At the r2SCAN level, La2Ir4AuGe3 (P-4m2) shows a colour CIELAB (L*) of 75, a colour CIELAB (a*) of 3, a colour CIELAB (b*) of -1 and a colour CIELAB (C*) of 3. According to HSE12s, Ga7P2Bi4Sb (No. 160) has a volume of 28 Å³ per atom.